Calculated properties

| Crystal | Symmetry | Functional | Remark | Result |
|---|---|---|---|---|
| BeP2 | C2/c | r2SCAN+SOC | The undoped crystal's own electrons and holes change the coefficient by 10 μV/K or more up to 10¹⁸ per cm³ at 900 K, and the second set's often at heavier doping and lower temperature too. Those values hang on the gap, and on giving electrons and holes the same relaxation time. r2SCAN usually makes a gap too narrow. HSE06 gives these bands a gap of 1.53 eV | undoped conductivity over relaxation time (best conducting, 600 K) 0.00041 ×10¹⁸ per Ω m s; undoped conductivity over relaxation time (best conducting, 900 K) 0.023 ×10¹⁸ per Ω m s; undoped conductivity over relaxation time (second, 600 K) 0.00041 ×10¹⁸ per Ω m s; undoped conductivity over relaxation time (second, 900 K) 0.023 ×10¹⁸ per Ω m s; undoped conductivity over relaxation time (third, 600 K) 0.00039 ×10¹⁸ per Ω m s; undoped conductivity over relaxation time (third, 900 K) 0.021 ×10¹⁸ per Ω m s |
| YbIn2Se4 | Cccm, no. 66 | r2SCAN+SOC | The undoped crystal's own electrons and holes change the coefficient by 10 μV/K or more up to 10²¹ per cm³ at 300 K, up to 10²¹ at 600 K and up to 10²¹ at 900 K, and the second set's often at heavier doping and lower temperature too. Those values, of which some even have their sign reversed, hang on the overlap, and on giving electrons and holes the same relaxation time. r2SCAN can close a real gap. HSE06 gives these bands a gap of 0.88 eV; The holes are so heavy that they may hop rather than move in bands, which the calculation assumes | undoped conductivity over relaxation time (c, 300 K) 9.7 ×10¹⁸ per Ω m s; undoped conductivity over relaxation time (c, 600 K) 14 ×10¹⁸ per Ω m s; undoped conductivity over relaxation time (c, 900 K) 16 ×10¹⁸ per Ω m s |